We ran vdW-DF3-opt2 on distorted rutile molybdenum dioxide and found that its formation energy from the elements is -2.14 eV per atom. When it is measured, the formation enthalpy is -139.5 kcal/mol (298 K).
We ran r²SCAN+rVV10 on the NaCl-type gadolinium monotelluride (1 1 0) surface (top layer a half-occupied layer of GdTe, then GdTe) and found that its m_loc of the uppermost Gd sites is 7.26 μ_B.
When Sm₂O₂(CN₂) (P-3m1) (for T = 300 K) is calculated with r2SCAN meta-GGA, the κ_L,a is 11 W m-1 K-1, the lattice contribution to the b-axis thermal conductivity is 11 W m-1 K-1 and the κ_L along c is 5.3 W m-1 K-1.
When TlBaPuCl₆ (Cc) is calculated with r²SCAN+U, the formation energy from the elements is -2.29 eV per atom.
When amorphous Lu0.6Zr0.4O1.7 on GaN is calculated with r2SCAN meta-GGA (remark: a learned potential made the glass), the density ρ of the insulating film is 7.552 g/cc and the optical dielectric constant of the insulator is 3.973.
When Sr4PtTi3O12 (P4/m) is calculated with r2SCAN meta-GGA, the average net Bader charge per Sr atom is 1.63 e, the average net Bader charge per Pt atom is 1.67 e, the average net Bader charge per Ti atom is 2.32 e and the average net Bader charge per O atom is -1.26 e.
We ran r2SCAN meta-GGA on GaNbF₆ (R-3) and found that its Pugh ratio (K/G) is 2.57, its longitudinal speed of sound is 2.02 km/s, its S-wave velocity V_S is 1.02 km/s, its Debye velocity is 1.15 km/s, its characteristic Debye temperature Θ is 131 K and its minimum lattice thermal conductivity κ_min is 0.34 W m-1 K-1.
We ran MACE-MPA-0+D3(BJ) (machine-learned potential) on LiThNSe (R-3m) and found that its formation energy from the elements is -1.78 eV per atom.